crystal & symmetry & functional & ratio of the lowest phonon gap's upper edge to its lower (1 if there is no gap) by r2SCAN & zero-point energy by r2SCAN [meV per atom] & vibrational entropy at 298 K by r2SCAN [J/(mol K)] \\
\hline
ScV₂Al₄ & I4/mmm & r²SCAN, harmonic & 1.03 & 47.3 & 161.0 \\
LaNiCuSn₂ & P4/nmm & r²SCAN, harmonic & 1.04 & 24.2 & 197.5 \\
molybdenum boron carbide (Mo₂BC) & Cmcm & r²SCAN, harmonic & 1.2 & 72.6 & 70.0 \\
InGa2AlO6 & P21/m & r²SCAN, harmonic & 1 & 74.2 & 169 \\